First-principles data

formula, symmetry, case, functional, surface energy [J/m²]
ZrWMo intermetallic, Imma, (100) face, r2SCAN, 3.04